First-principles data

Sc2Pd2Ag (space group P4/mbm) | r2SCAN | unscreened plasma frequency 4.15 eV | Fermi-surface rms average of vF 4.08 ×10⁵ m/s | product of electrical resistivity ρ and carrier mean free path λ 13.5 ×10⁻¹⁶ Ω m² | smallest principal plasma frequency 4.05 eV | largest principal plasma frequency 4.35 eV | figure of merit ρλ along the optimal transport axis 12.6 ×10⁻¹⁶ Ω m²
CaCoNi (space group Imma) | r2SCAN | unscreened plasma frequency 3.75 eV | Fermi-surface rms average of vF 3.79 ×10⁵ m/s | product of electrical resistivity ρ and carrier mean free path λ 14.9 ×10⁻¹⁶ Ω m² | smallest principal plasma frequency 3.51 eV | largest principal plasma frequency 3.98 eV | figure of merit ρλ along the optimal transport axis 11.5 ×10⁻¹⁶ Ω m²
VFe4Pd15 (space group P4/mmm) | r2SCAN | unscreened plasma frequency 3.15 eV | Fermi-surface rms average of vF 3.26 ×10⁵ m/s | product of electrical resistivity ρ and carrier mean free path λ 19.5 ×10⁻¹⁶ Ω m² | smallest principal plasma frequency 1.93 eV | largest principal plasma frequency 3.61 eV | figure of merit ρλ along the optimal transport axis 15.6 ×10⁻¹⁶ Ω m²
Ag2Ga4Al3 (space group P-1) | r2SCAN | unscreened plasma frequency 6.59 eV | Fermi-surface rms average of vF 9.75 ×10⁵ m/s | product of electrical resistivity ρ and carrier mean free path λ 12.0 ×10⁻¹⁶ Ω m² | smallest principal plasma frequency 6.15 eV | largest principal plasma frequency 7.35 eV | figure of merit ρλ along the optimal transport axis 10.0 ×10⁻¹⁶ Ω m²
La2IrGa3 (space group Cm) | r2SCAN | unscreened plasma frequency 3.16 eV | Fermi-surface rms average of vF 3.82 ×10⁵ m/s | product of electrical resistivity ρ and carrier mean free path λ 21.1 ×10⁻¹⁶ Ω m² | smallest principal plasma frequency 2.37 eV | largest principal plasma frequency 4.16 eV | figure of merit ρλ along the optimal transport axis 13.3 ×10⁻¹⁶ Ω m²
Ti3NbRh4 (space group Pmma) | r2SCAN | unscreened plasma frequency 3.74 eV | Fermi-surface rms average of vF 3.06 ×10⁵ m/s | product of electrical resistivity ρ and carrier mean free path λ 11.7 ×10⁻¹⁶ Ω m² | smallest principal plasma frequency 3.51 eV | largest principal plasma frequency 4.15 eV | figure of merit ρλ along the optimal transport axis 9.82 ×10⁻¹⁶ Ω m²
Ag3TiS4 (space group I-42m) | r2SCAN | unscreened plasma frequency 1.60 eV | Fermi-surface rms average of vF 1.72 ×10⁵ m/s | product of electrical resistivity ρ and carrier mean free path λ 34.6 ×10⁻¹⁶ Ω m² | smallest principal plasma frequency 1.07 eV | largest principal plasma frequency 1.80 eV | figure of merit ρλ along the optimal transport axis 27.8 ×10⁻¹⁶ Ω m²
MgCrN2 (space group Pna2_1) | r2SCAN | unscreened plasma frequency 0.80 eV | Fermi-surface rms average of vF 1.58 ×10⁵ m/s | product of electrical resistivity ρ and carrier mean free path λ 147 ×10⁻¹⁶ Ω m² | smallest principal plasma frequency 0.66 eV | largest principal plasma frequency 0.88 eV | figure of merit ρλ along the optimal transport axis 126 ×10⁻¹⁶ Ω m²
Rh3PdSi2 (space group Pmc2_1) | r2SCAN | unscreened plasma frequency 3.20 eV | Fermi-surface rms average of vF 3.07 ×10⁵ m/s | product of electrical resistivity ρ and carrier mean free path λ 16.4 ×10⁻¹⁶ Ω m² | smallest principal plasma frequency 2.51 eV | largest principal plasma frequency 4.23 eV | figure of merit ρλ along the optimal transport axis 10.4 ×10⁻¹⁶ Ω m²
La4InTe2Se (space group P2/m) | r2SCAN+rVV10 | unscreened plasma frequency 2.70 eV | Fermi-surface rms average of vF 4.11 ×10⁵ m/s | product of electrical resistivity ρ and carrier mean free path λ 29.9 ×10⁻¹⁶ Ω m² | smallest principal plasma frequency 2.50 eV | largest principal plasma frequency 3.08 eV | figure of merit ρλ along the optimal transport axis 25.6 ×10⁻¹⁶ Ω m²
Hf4ZrC4 (space group I4/m) | r2SCAN | unscreened plasma frequency 3.40 eV | Fermi-surface rms average of vF 5.44 ×10⁵ m/s | product of electrical resistivity ρ and carrier mean free path λ 24.0 ×10⁻¹⁶ Ω m² | smallest principal plasma frequency 3.29 eV | largest principal plasma frequency 3.46 eV | figure of merit ρλ along the optimal transport axis 23.6 ×10⁻¹⁶ Ω m²
Sc3MnFe8 (space group R3m) | r2SCAN | unscreened plasma frequency 2.88 eV | Fermi-surface rms average of vF 2.02 ×10⁵ m/s | product of electrical resistivity ρ and carrier mean free path λ 15.0 ×10⁻¹⁶ Ω m² | smallest principal plasma frequency 2.63 eV | largest principal plasma frequency 3.00 eV | figure of merit ρλ along the optimal transport axis 14.7 ×10⁻¹⁶ Ω m²
Ni2PdPt (space group Cmmm) | r2SCAN | unscreened plasma frequency 5.99 eV | Fermi-surface rms average of vF 4.43 ×10⁵ m/s | product of electrical resistivity ρ and carrier mean free path λ 7.35 ×10⁻¹⁶ Ω m² | smallest principal plasma frequency 5.48 eV | largest principal plasma frequency 6.86 eV | figure of merit ρλ along the optimal transport axis 5.73 ×10⁻¹⁶ Ω m²
Sr2Cu3Si (space group Pmm2) | r2SCAN | unscreened plasma frequency 3.59 eV | Fermi-surface rms average of vF 4.35 ×10⁵ m/s | product of electrical resistivity ρ and carrier mean free path λ 18.7 ×10⁻¹⁶ Ω m² | smallest principal plasma frequency 2.60 eV | largest principal plasma frequency 4.27 eV | figure of merit ρλ along the optimal transport axis 14.6 ×10⁻¹⁶ Ω m²
MnCo3Ga4 (space group P4/mmm) | r2SCAN | unscreened plasma frequency 4.08 eV | Fermi-surface rms average of vF 4.64 ×10⁵ m/s | product of electrical resistivity ρ and carrier mean free path λ 14.5 ×10⁻¹⁶ Ω m² | smallest principal plasma frequency 2.96 eV | largest principal plasma frequency 4.54 eV | figure of merit ρλ along the optimal transport axis 11.6 ×10⁻¹⁶ Ω m²
V3GaN (space group Pm-3m) | r2SCAN | unscreened plasma frequency 2.30 eV | Fermi-surface rms average of vF 1.84 ×10⁵ m/s | product of electrical resistivity ρ and carrier mean free path λ 18.8 ×10⁻¹⁶ Ω m²
LaPdSb (space group P6_3mc) | r2SCAN+rVV10 | unscreened plasma frequency 0.90 eV | Fermi-surface rms average of vF 2.53 ×10⁵ m/s | product of electrical resistivity ρ and carrier mean free path λ 214 ×10⁻¹⁶ Ω m² | smallest principal plasma frequency 0.50 eV | largest principal plasma frequency 1.04 eV | figure of merit ρλ along the optimal transport axis 164 ×10⁻¹⁶ Ω m²
Ca2Ni2Si (space group Immm) | r2SCAN | unscreened plasma frequency 4.68 eV | Fermi-surface rms average of vF 5.49 ×10⁵ m/s | product of electrical resistivity ρ and carrier mean free path λ 13.8 ×10⁻¹⁶ Ω m² | smallest principal plasma frequency 1.49 eV | largest principal plasma frequency 7.68 eV | figure of merit ρλ along the optimal transport axis 5.45 ×10⁻¹⁶ Ω m²
Hf12Al3Sn (space group P4/mmm) | r2SCAN | unscreened plasma frequency 2.91 eV | Fermi-surface rms average of vF 3.04 ×10⁵ m/s | product of electrical resistivity ρ and carrier mean free path λ 18.9 ×10⁻¹⁶ Ω m² | smallest principal plasma frequency 2.60 eV | largest principal plasma frequency 3.06 eV | figure of merit ρλ along the optimal transport axis 17.0 ×10⁻¹⁶ Ω m²
NbV3Sn2C2 (space group P3m1) | r2SCAN | unscreened plasma frequency 4.30 eV | Fermi-surface rms average of vF 4.35 ×10⁵ m/s | product of electrical resistivity ρ and carrier mean free path λ 12.5 ×10⁻¹⁶ Ω m² | smallest principal plasma frequency 2.49 eV | largest principal plasma frequency 4.96 eV | figure of merit ρλ along the optimal transport axis 9.24 ×10⁻¹⁶ Ω m²
Ti3NbAl2 (space group P-3m1) | r2SCAN | unscreened plasma frequency 2.88 eV | Fermi-surface rms average of vF 2.24 ×10⁵ m/s | product of electrical resistivity ρ and carrier mean free path λ 14.5 ×10⁻¹⁶ Ω m² | smallest principal plasma frequency 2.65 eV | largest principal plasma frequency 3.28 eV | figure of merit ρλ along the optimal transport axis 11.4 ×10⁻¹⁶ Ω m²
HfCuZn2 (space group F-43m) | r2SCAN | unscreened plasma frequency 5.79 eV | Fermi-surface rms average of vF 7.98 ×10⁵ m/s | product of electrical resistivity ρ and carrier mean free path λ 11.8 ×10⁻¹⁶ Ω m²
BaRhIn (space group P2_13) | r2SCAN | unscreened plasma frequency 1.99 eV | Fermi-surface rms average of vF 2.87 ×10⁵ m/s | product of electrical resistivity ρ and carrier mean free path λ 37.8 ×10⁻¹⁶ Ω m²
V2PdPt9 (space group P4/mmm) | r2SCAN | unscreened plasma frequency 4.13 eV | Fermi-surface rms average of vF 3.22 ×10⁵ m/s | product of electrical resistivity ρ and carrier mean free path λ 10.1 ×10⁻¹⁶ Ω m² | smallest principal plasma frequency 2.37 eV | largest principal plasma frequency 4.77 eV | figure of merit ρλ along the optimal transport axis 7.80 ×10⁻¹⁶ Ω m²